Computed values

hexagonal Ir<sub>2</sub>GaSn [P-6m2, hexagonal] | DFT-PBE | cell volume V (Z = 1): 73.20 Å³
tetragonal AgFeO<sub>2</sub> [I-42d, tetragonal] | r²SCAN+rVV10 | unit cell volume (16 atoms): 215.9 Å³
CsNaSe [P-6m2] | SCAN | conventional cell volume: 107.4 Å³ | number of formula units Z: 1
tetragonal Ti<sub>4</sub>CuZn [P4/mmm, tetragonal] | MACE-MPA-0 (machine-learned potential) | conventional cell volume: 94.62 Å³ | number of formula units Z: 1 | volume per atom: 15.77 Å³
hexagonal MgIr<sub>6</sub>Ga<sub>6</sub> [P6/mmm, hexagonal] | MACE-MPA-0 (machine-learned potential) | unit cell volume: 209.8 Å³ | number of atoms in the cell: 13 | volume per atom: 16.14 Å³
MgZnO2 [P3m1] | AM05 | volume of the unit cell: 47.66 Å³ | number of formula units Z: 1 | volume per atom: 11.92 Å³
tetragonal TiZn<sub>2</sub>Sn [P4/mmm, tetragonal] | DFT (r2SCAN) | unit cell volume: 66.20 Å³ | number of formula units Z: 1
Mg3ZnO4 [R-3m] | DFT-PBEsol | cell volume (hexagonal axes): 226.9 Å³ | number of formula units Z: 3
cubic GdB<sub>6</sub> [Pm-3m, cubic] | DFT-PBEsol | conventional cell volume: 68.37 Å³ | number of atoms in the cell: 7
orthorhombic Cs<sub>2</sub>AgAs [Cmcm, orthorhombic] | PBEsol+D3(BJ) | conventional cell volume: 521.0 Å³ | number of atoms in the cell: 16
1T-SnSe2 [P-3m1] | PBE+D3(BJ) | cell volume (Z = 1): 76.41 Å³
1T-Ta<sub>2</sub>CS<sub>2</sub> | r²SCAN+rVV10 | cell volume (5 atoms): 79.95 Å³